Calculated properties

ThBrF3 (Pnma) by r²SCAN → Bader volume averaged over Th sites 17.2 Å^3, Bader volume averaged over Br sites 30.9 Å^3, Bader volume averaged over F sites 13.0 Å^3
FeCoMg14O16 (Pmmm, #47) by r2SCAN+U → Bader volume averaged over Mg sites 4.5 Å^3, Bader volume averaged over Co sites 8.7 Å^3, Bader volume averaged over Fe sites 8.9 Å^3, Bader volume averaged over O sites 13.7 Å^3